First-principles data

## Sr8Hf7TiN16 (space group No. 12)
r²SCANh results
cell volume V: 898.6 Å³
number of formula units Z: 2
volume per atom: 14.04 Å³

## AgCu8 (space group P-31m)
EAM (force field) results
unit cell volume: 113.0 Å³
number of formula units Z: 1

## GaAlSb2 (space group No. 25)
GGA-PBEsol results
cell volume: 346.3 Å³
number of formula units Z: 3
volume per atom: 28.86 Å³

## Mo3ReS5Se3 (space group No. 156)
rev-vdW-DF2 results
cell volume V (Z = 1): 224.3 Å³

## In3GaNSb3 (space group No. 160)
HSE results
unit cell volume (hexagonal axes): 678.1 Å³
number of atoms in the cell: 24

## AlB5P6 (space group Amm2)
PBE+D3 results
cell volume V: 416.5 Å³
number of atoms in the cell: 24

## VAl (space group No. 65)
r²SCAN+D3(BJ)-ATM results
volume of the unit cell (Z = 2): 55.47 Å³

## Cs6AgAuO2 (space group P-6m2)
vdW-DF-cx results
conventional cell volume: 357.3 Å³
number of atoms in the cell: 10
volume per atom: 35.73 Å³

## inverse perovskite Ca3PbO
LAK results
unit-cell volume: 117.0 Å³
number of atoms in the cell: 5

## RuAl2B6 (space group R-3m)
MACE-MPA-0 (machine-learned potential) results
unit-cell volume (hexagonal axes, 27 atoms): 227.6 Å³
volume per atom: 8.430 Å³

## AgAl4 (space group No. 166)
EAM (force field) results
unit-cell volume (hexagonal axes, Z = 3): 249.4 Å³

## Pb7SSe5Te (space group No. 160)
GGA-PBEsol results
unit-cell volume (hexagonal axes): 1203 Å³
number of atoms in the cell: 42
volume per atom: 28.65 Å³